InGa<sub>3</sub>NSb<sub>3</sub> (space group P3m1, no. 156) by SevenNet-0 (machine-learned potential) (remark: without LO-TO splitting) → maximum zone-center phonon frequency (no LO-TO splitting) 535 1/cm
Sn3SSe2 (space group C2/c) by PET-OMat-S (machine-learned potential) (remark: without LO-TO splitting) → maximum zone-center phonon frequency (no LO-TO splitting) 162 1/cm